We ran r2SCAN meta-GGA on U4Co7B6 (Im-3m) and found that its largest atomic moment is 1.84 μB, its magnetisation is 0.39 T, its size of the spin polarisation at Fermi level is 65 % and its lead of parallel spins over the best other order is 19.7 meV per magnetic atom.

When Be31PdO32 (P1) is calculated with r2SCAN meta-GGA (remark: the magnetic order is undecided), the largest atomic moment is 1.07 μB, the magnetisation is 0.05 T and the lead of parallel spins over the best other order is 0.0 meV per magnetic atom.

We ran r2SCAN meta-GGA on Ti5CoC5 (P4/nmm) (remark: the magnetic order is undecided) and found that its largest atomic moment is 1.96 μB, its magnetisation is 0.20 T, its size of the spin polarisation at Fermi level is 15 % and its lead of parallel spins over the best other order is 3.2 meV per magnetic atom.

We ran r²SCAN+U on CuZnW2O8 (P1) and found that its largest atomic moment is 0.70 μB, its magnetisation is 0.00 T and its lead of parallel spins over the best other order is -3 meV per magnetic atom.

When FePd5N (Cmmm) is calculated with r2SCAN meta-GGA, the largest atomic moment is 2.99 μB, the magnetisation is 0.00 T, the size of the spin polarisation at Fermi level is 0.00 % and the lead of parallel spins over the best other order is -79.3 meV per magnetic atom.

We ran r²SCAN+U on K4Fe3AlO8 (Cc) and found that its largest atomic moment is 3.72 μB, its magnetisation is 0.00 T and its lead of parallel spins over the best other order is -150 meV per magnetic atom.

When KGdCuWO6 (P1) is calculated with HSE06 hybrid DFT, the largest atomic moment is 6.89 μB, the magnetisation is 0.00 T and the lead of parallel spins over the best other order is -3 meV per magnetic atom.

When Y2AlSi (P21/m) is calculated with r2SCAN meta-GGA, the largest atomic moment is 0.11 μB, the magnetisation is 0.00 T, the size of the spin polarisation at Fermi level is 0.00 % and the lead of parallel spins over the best other order is -7 meV per magnetic atom.

We ran r2SCAN meta-GGA on pyrochlore In2Ir2O7 and found that its largest atomic moment is 0.47 μB, its magnetisation is 0.19 T, its size of the spin polarisation at Fermi level is 100 % and its lead of parallel spins over the best other order is 21 meV per magnetic atom.

When Fe2Ni2Ir (Cmcm) is calculated with r2SCAN meta-GGA, the largest atomic moment is 3.21 μB, the magnetisation is 1.64 T, the size of the spin polarisation at Fermi level is 34 % and the lead of parallel spins over the best other order is 26 meV per magnetic atom.

We ran r2SCAN meta-GGA on LiV3O4 (I4132) and found that its largest atomic moment is 1.94 μB, its magnetisation is 0.00 T, its size of the spin polarisation at Fermi level is 0.00 % and its lead of parallel spins over the best other order is -260.8 meV per magnetic atom.

When FePdPt (C2/m) is calculated with r2SCAN meta-GGA, the largest atomic moment is 3.48 μB, the magnetisation is 1.12 T, the size of the spin polarisation at Fermi level is 52 % and the lead of parallel spins over the best other order is 44 meV per magnetic atom.